DFT results

formula & space group & theory & result \\
\hline
Zr2CuAs & P21/m & r2SCAN & volume of the conventional unit cell (Z = 2) 144.2 Å³ \\
Pb$_{2}$SiGe$_{3}$ & P3m1 & LDA & unit cell volume 162.2 Å³; number of formula units Z 1 \\
zinc-blende ZnS & F-43m & vdW-DF3-opt1 & volume of the conventional unit cell (Z = 4) 154.2 Å³ \\
Sc$_{5}$Bi$_{4}$Te & I4/m & rev-vdW-DF2 & cell volume V 529.0 Å³; number of atoms in the cell 20 \\
SnMoSe$_{4}$ & Cm & LDA & unit cell volume (12 atoms) 259.6 Å³ \\
Ti$_{2}$Sn & P6$_{3}$/mmc & PET-OMAD-S (machine-learned potential) & unit cell volume 106.0 Å³; number of atoms in the cell 6 \\
YGa3Sc6N10 & Pm & PET-MAD-S 1.6 (machine-learned potential) & unit-cell volume (Z = 1) 224.6 Å³; volume per atom 11.23 Å³ \\
Ga$_{4}$S$_{4}$TeSe & Imm2 & r2SCAN & unit cell volume 509.4 Å³; number of formula units Z 2 \\
Mo3Se4 & P63/m & r²SCAN+rVV10 & unit-cell volume 285.5 Å³; number of formula units Z 2 \\
Co$_{3}$Pd & P6$_{3}$/mmc & r2SCAN & volume of the unit cell (Z = 2) 95.12 Å³ \\
La$_{2}$AlP$_{3}$ & Pnma & r2SCAN & volume of the unit cell 565.0 Å³; number of atoms in the cell 24; volume per atom 23.54 Å³ \\
B$_{7}$O$_{9}$F$_{3}$ & R3 & PBE & unit cell volume (hexagonal axes) 1576 Å³; number of atoms in the cell 57 \\
BaAu & R$\bar{3}$m & LAK & unit cell volume (hexagonal axes) 529.1 Å³; number of atoms in the cell 12 \\
HfAuAl & P$\bar{6}$2m & r2SCAN & cell volume V 163.4 Å³; number of formula units Z 3 \\
ScInN$_{2}$ & I4$_{1}$/amd & PBEsol & unit cell volume 190.4 Å³; number of atoms in the cell 16; volume per atom 11.90 Å³ \\
LuBiV$_{2}$O$_{8}$ & I$\bar{4}$ & PBE+U & unit cell volume 301.6 Å³; number of atoms in the cell 24 \\
LuSc$_{3}$Ni$_{2}$Ga$_{2}$ & I4mm & SevenNet-0 (machine-learned potential) & volume of the unit cell (Z = 2) 287.4 Å³ \\
Ga$_{2}$AlN$_{3}$ & P3m1 & PET-OMat-S+D3(BJ) (machine-learned potential) & cell volume V (12 atoms) 133.6 Å³ \\
Ni$_{3}$SeO$_{5}$ & R3 & r²SCAN+rVV10 & unit cell volume (hexagonal axes, 27 atoms) 335.3 Å³ \\
Ta$_{2}$Fe$_{3}$Pt$_{4}$ & C2/m & r2SCAN & volume of the conventional unit cell 264.6 Å³; number of atoms in the cell 18 \\
Cs$_{3}$Cu$_{2}$I$_{5}$ & Pnma & r²SCAN+rVV10 & unit cell volume (Z = 4) 1652 Å³; volume per atom 41.30 Å³ \\
TlPd2S3 & P-3m1 & r2SCAN & volume of the conventional unit cell (Z = 2) 260.3 Å³; volume per atom 21.69 Å³ \\
Cu$_{5}$AlSi & Cm & r2SCAN & unit-cell volume (Z = 2) 166.5 Å³ \\
PbBi$_{2}$Te$_{4}$ & I$\bar{4}$m2 & PET-OMAD-S+D3(BJ) (machine-learned potential) & cell volume V 466.5 Å³; number of atoms in the cell 14 \\
InAlSbBi & R3m & SevenNet-0 (machine-learned potential) & cell volume V (hexagonal axes) 422.8 Å³; number of formula units Z 3 \\
CoAuSn8 & C222 & PBEsol & unit-cell volume (Z = 2) 463.3 Å³ \\
B$_{6}$PAs$_{3}$Sb$_{2}$ & P3m1 & GAM & cell volume V (Z = 1) 176.8 Å³; volume per atom 14.74 Å³ \\
EuTcO$_{3}$ & I4/mcm & r2SCAN & cell volume V 245.4 Å³; number of formula units Z 4 \\
BaTeSe & Ima2 & r2SCAN & volume of the conventional unit cell (Z = 4) 425.8 Å³; volume per atom 35.48 Å³ \\
indium(III) chloride (InCl$_{3}$) & C2/m & LDA & volume of the unit cell (16 atoms) 398.6 Å³ \\
Au$_{3}$Cu$_{2}$In & P$\bar{6}$m2 & r2SCAN & cell volume V 99.14 Å³; number of formula units Z 1 \\
TiNb4 & I4/m & PBEsol & unit cell volume (10 atoms) 172.5 Å³; volume per atom 17.25 Å³ \\